Simulation summary

1. Hf2Zr2GeSi [C2]: r2SCAN formation energy -0.78 eV per atom
2. In4AlPAs4 [Imm2]: PET-OMAD-S (machine-learned potential) volume 26.5 Å³ per atom